Q: What does LDA give for elemental potassium (K) [Im$\bar{3}$m] (at 1 GPa)?
A: The D(E) averaged from about 0.2 eV below to about 0.2 eV above E$_{F}$ is 0.700 states/eV per atom, the mean carrier speed at the Fermi energy is 8.237 10⁵ m/s, the free-carrier plasma energy averaged over all directions is 4.507 eV and the directionally averaged resistivity–mean free path product is 19.32 10⁻¹⁶ Ω m².
When K (bcc, Im-3m) at ambient pressure is measured, the plasma energy is 3.72 eV (optical).